Simulation summary

1. K2PdF4 in C2/m: r2SCAN meta-GGA main component V_zz of the EFG tensor at K -0.63 ×10²¹ V/m², EFG asymmetry (K) 0.87, magnitude of the K quadrupole coupling constant 0.915 MHz, highest zero-field quadrupole resonance frequency of the K nuclei 0.512 MHz, main component V_zz of the EFG tensor at F 14.5 ×10²¹ V/m², EFG asymmetry (F) 0.06
2. AgAsCa in No. 189: r2SCAN meta-GGA main component V_zz of the EFG tensor at Ca 0.98 ×10²¹ V/m², EFG asymmetry (Ca) 0.16, magnitude of the Ca quadrupole coupling constant 0.969 MHz, highest zero-field quadrupole resonance frequency of the Ca nuclei 0.207 MHz, main component V_zz of the EFG tensor at Ag 2.75 ×10²¹ V/m², EFG asymmetry (Ag) 0.19
3. NaCeTiO4 in P4/nmm: r2SCAN+U main component V_zz of the EFG tensor at Na -0.46 ×10²¹ V/m², EFG asymmetry (Na) 0.15, magnitude of the Na quadrupole coupling constant 1.17 MHz, highest zero-field quadrupole resonance frequency of the Na nuclei 0.586 MHz, main component V_zz of the EFG tensor at Ti 2.36 ×10²¹ V/m², EFG asymmetry (Ti) 0.07
4. Au₃InLa₂ in No. 69: r2SCAN meta-GGA main component V_zz of the EFG tensor at In 21.3 ×10²¹ V/m², EFG asymmetry (In) 0.12, magnitude of the In quadrupole coupling constant 398 MHz, highest zero-field quadrupole resonance frequency of the In nuclei 66.3 MHz